DFT results

DFT-r2SCAN predicts that orthorhombic Ba2Pd3Ga (No. 63) has a reflectance (λ = 450 nm) of 43 %, a reflectance (λ = 550 nm) of 50 %, a reflectance (λ = 633 nm) of 47 % and a reflectance (λ = 650 nm) of 48 %. HSE06 with spin–orbit coupling gives Na2AgAs (Cmcm) a thermoelectric power of the undoped crystal parallel to the a axis at 600 K of -273 μV K⁻¹, a thermoelectric power of the undoped crystal parallel to the a axis at 900 K of -314 μV K⁻¹, an intrinsic Seebeck coefficient along the b axis at 600 K of -552 μV K⁻¹, an intrinsic Seebeck coefficient along the b axis at 900 K of -361 μV K⁻¹, an intrinsic c-axis thermopower at 600 K of -486 μV K⁻¹ and an intrinsic c-axis thermopower at 900 K of -337 μV K⁻¹. PET-OMAD-S+D3(BJ) (machine-learned potential) predicts that a freestanding sheet of monoclinic Bi2Sb4Se4Te5 (No. 8) (1 layer) has a cleaving energy of 0.72 J/m². HSE12s predicts that orthorhombic ordered Ta0.5Nb0.5P (No. 25) (-1.5% biaxial strain in the (010) plane) has an electronic DOS in a window of about ±0.2 eV centered on the Fermi energy of 0.077 states/eV per atom, an energy difference ΔE with respect to the unstrained lattice of 8.367 meV atom⁻¹ and an average in-plane stress (σxx + σyy)/2 (tensile > 0) of -5.888 GPa. the study of a defect in HSE06 (with r²SCAN's lattice and size correction) predicts that titanium-site tantalum in alpha-Y2TiO5 has a donor ionisation energy EC − ED calculated with HSE06 of 0.79 eV, a HSE06 defect acceptor level above the VBM of 5.11 eV and a depth of the deepest CTL from the closest band edge (HSE06 hybrid functional) of 0.79 eV. r²SCAN+rVV10 predicts that tetragonal Sr4GeTe2 (No. 122) has a ρ of 4.75 g/cm^3, a decomposition energy (negative if stable) of 39 meV atom⁻¹ and an atomisation energy per atom of 3.82 eV atom⁻¹. SevenNet-l3i5 (machine-learned potential) predicts that tetragonal Au5Al (No. 123) has a volume of 17.8 Å³ per atom. r²SCAN shifted to the HSE06 gap gives BaSeF6 (R-3m) an ordinary refractive index at 589 nm of 1.73 and an index of refraction for c-polarized light (589 nm) of 1.77. r²SCAN+rVV10 gives K2ReCl4F2 (I4/mmm) a principal component of the electric field gradient at the fluorine site of 10.1 ×10²¹ V/m² and a fluorine electric field gradient (EFG) asymmetry parameter of 0.00. DFT-r2SCAN predicts that tetragonal Nb2Ru (No. 139) has a lowest q = 0 optical phonon frequency ν_opt (minus sign if imaginary) of 142.3 cm-1, an e-ph resistivity at 300 K (I ∥ ab) of 27.61 μΩ-cm, a phonon-limited resistivity along the c axis at 300 K of 37.11 μΩ-cm, an electron-phonon mass enhancement parameter λ of 0.960 and an electron mean free path (EMFP) at 300 K of 3.951 nm. DFT-r2SCAN predicts that cubic K2PaNpO6 (No. 225) has a magnitude of the Np spin magnetic moment with spin-orbit coupling of 1.70 μB and a total spin magnetic moment with spin-orbit coupling of 1.88 μB per formula unit. DFT-r2SCAN gives orthorhombic Sc2Pt (No. 62) a ħω_p of 2.2 eV, a r.m.s. band velocity at the Fermi level of 0.19 ×10⁶ m/s, a N(EF) for both spins of 1.01 per eV per atom, an electron-phonon coupling parameter λep of 0.47, an electron-phonon coupling parameter for transport of 0.48 and a phonon energy at 50% of the integrated transport EPC strength λtr of 12 meV. r²SCAN+rVV10 predicts that monoclinic Tl3Y2PuSe6 (No. 12) has an energy above the convex hull of 0.0 meV atom⁻¹, an atomisation energy per atom of 4.51 eV atom⁻¹, a ρ of 7.20 g/cm^3 and a ΔEf with SOC of -1.492 eV atom⁻¹. DFT-HSE06 predicts that trigonal BaPtTeO6 (No. 149) has a calculated minimum vertical band gap of 3.940 eV. DFT-HSE06 gives P-4m2 AlInP2(100) [zincblende (110)] on F-43m GaP(110) (remark: not checked against measurements) a hole barrier from AlInP2 into GaP of 0.00 eV and an electron barrier from GaP into AlInP2 of -0.03 eV. DFT-r2SCAN predicts that monoclinic La4B2N5 (No. 12) has a bare intraband plasma frequency ħω_p of 1.98 eV, a lowest principal unscreened plasma frequency of 1.04 eV, an energy of the lowest-lying plasmon of 0.86 eV, a threshold photon energy ħω_ib for interband absorption of 0.87 eV, a spectral width of the transmission window above the plasmon of 0.01 eV and a solar absorptance αs (opaque) of 73 %.